Formula; Space group; Theory; G [GPa]; Tensile modulus [GPa]; Poisson's ratio ν; Mass per unit volume [g/cm^3]; Incompressibility K [GPa]; Universal anisotropy index (5G_V/G_R + K_V/K_R − 6)
RhMn2V3; P4/mmm; DFT (r2SCAN); 80.7; 196; 0.21; 7.49; 115; 0.23